Computed values

Au2Al2STe3 (P1) | DFT-PBEsol | unit-cell volume 210.6 Å³ | number of formula units Z 1 | volume per atom 26.32 Å³
cobalt copper carbide CoCuC2 (Amm2) | DFT-PBE | unit-cell volume (Z = 2) 69.63 Å³ | volume per atom 8.704 Å³